{"formula": "KNiSbBr2Cl4", "sg": "C2, #5", "xc": "DFT (LDA)", "largest local spin magnetic moment μ_spin [Bohr magnetons]": 1.416, "reciprocal of the direction-averaged inverse hole effective mass [mₑ]": 3.590}
{"formula": "Y4Co3Ni", "sg": "Pmm2, #25", "xc": "DFT-r2SCAN", "elastic modulus c11 [GPa]": 113, "elastic modulus c12 [GPa]": 52.7, "elastic modulus c13 [GPa]": 57.0, "elastic modulus c22 [GPa]": 113, "elastic modulus c23 [GPa]": 58.7, "elastic modulus c33 [GPa]": 76.3}
{"formula": "VPd5As", "sg": "P4/mmm, #123", "xc": "DFT-r2SCAN", "bulk modulus B0 [GPa]": 168}
{"formula": "Cs2In2Sb2As", "sg": "P21/c, #14", "xc": "DFT-PBEsol", "⟨γ⟩_Wulff [J/m²]": 0.26, "percentage of total facet area from the dominant form in the equilibrium morphology [%]": 37, "degree of flatness of the equilibrium particle shape": 1.99, "elongation of the equilibrium crystal habit": 1, "Wulff shape sphericity Ψ": 0.84, "formation energy at a particle size of 5 nm [eV/atom]": -0.318}
{"formula": "Ag6InF12", "sg": "R-3, #148", "xc": "DFT-r2SCAN", "number of 4d electrons per silver atom in filled states": 9.6, "VBM-referenced center of mass of the occupied Ag 4d partial DOS [eV]": -1.92, "number of 5s electrons per indium atom in filled states": 0.4, "VBM-referenced center of mass of the occupied In 5s partial DOS [eV]": -6.42, "number of 5p electrons per indium atom in filled states": 0.5, "VBM-referenced center of mass of the occupied In 5p partial DOS [eV]": -4.79}
{"formula": "BiCuF6", "sg": "R-3, #148", "xc": "DFT-r2SCAN", "net magnetic moment μ [μ_B/atom]": 0.0}
{"formula": "Tl5Hg2Te5", "sg": "C2/m, #12", "case": "gap: HSE06", "xc": "r²SCAN+rVV10, with independent particles", "thickness for OD 3 at 193 nm [nm]": 64, "refractive index n of the film at 193 nm": 0.97, "k_film(193 nm)": 1.77}
{"formula": "Ba2CaCr2O6", "sg": "I4/mmm, #139", "case": "neutral vacant Ba site, supercell of 44 atoms", "xc": "vdW-DF-cx", "net spin magnetisation per cell [Bohr magnetons]": 22, "largest local spin magnetic moment μ_spin [Bohr magnetons]": 2.619}
{"formula": "Cs2GaTiCl6", "sg": "Immm", "xc": "DFT-HSE06", "largest sphere-integrated Ti moment magnitude [Bohr magnetons]": 0.83}
{"formula": "PtPd3Se8", "sg": "C2/m", "case": "sheet, 1 layer", "xc": "mBEEF", "computed minimum direct energy gap [eV]": 1.320}
{"formula": "CaCuIn", "sg": "Pnma", "xc": "DFT-r2SCAN", "number of 3d electrons per copper atom in filled states": 9.8, "occupied Cu 3d band center relative to the Fermi level [eV]": -3.04, "number of 5s electrons per indium atom in filled states": 1.5, "occupied In 5s band center relative to the Fermi level [eV]": -5.57, "number of 5p electrons per indium atom in filled states": 2.9, "occupied In 5p band center relative to the Fermi level [eV]": -2.15}
{"formula": "SrYPdSe3", "sg": "Cmcm, #63", "xc": "DFT-r2SCAN", "average atomic basin volume of strontium from Bader analysis [Å^3]": 19.4, "average atomic basin volume of yttrium from Bader analysis [Å^3]": 14.9, "average atomic basin volume of palladium from Bader analysis [Å^3]": 20.4, "average atomic basin volume of selenium from Bader analysis [Å^3]": 31.3}
{"formula": "PbCrF4", "sg": "I4/mcm, #140", "xc": "r²SCAN+U", "computed Eg^dir [eV]": 2.56, "computed electronic band gap Eg with SOC included [eV]": 2.04}
{"formula": "Ta2NbGa", "sg": "P4/mmm, #123", "xc": "DFT-r2SCAN", "size of the Nb NMR quadrupolar coupling CQ [MHz]": 41.5, "highest Nb NQR frequency [MHz]": 6.92, "main component Vzz of the EFG tensor at Ga [×10²¹ V/m²]": -2.71, "gallium electric field gradient (EFG) asymmetry parameter": 0.00, "size of the Ga NMR quadrupolar coupling CQ [MHz]": 11.2, "highest Ga NQR frequency [MHz]": 5.61}
{"formula": "InSbS3 (001) covered by NaLuS2 (10-14)", "xc": "r²SCAN+rVV10", "work of separation per unit area [J/m²]": 0.343, "shortest interfacial contact distance [Å]": 2.80, "interface dipole barrier [eV]": -0.304}
{"formula": "CaZn2AlSi", "sg": "Imm2, #44", "xc": "DFT-r2SCAN", "size of the Al NMR quadrupolar coupling CQ [MHz]": 6.19, "highest Al NQR frequency [MHz]": 1.83, "main component Vzz of the EFG tensor at Si [×10²¹ V/m²]": 0.60, "silicon electric field gradient (EFG) asymmetry parameter": 0.34}